DFT results

Crystal	Symmetry	Method	Polycrystalline shear modulus in the Voigt-Reuss-Hill approximation [GPa]	VRH Young's modulus [GPa]	Elastic constant C11 [GPa]	Elastic constant C12 [GPa]
cadmium mercury zinc telluride (Cd₃HgZn₂Te₆)	P3m1	PBEsol	16.27	43.40	67.75	31.73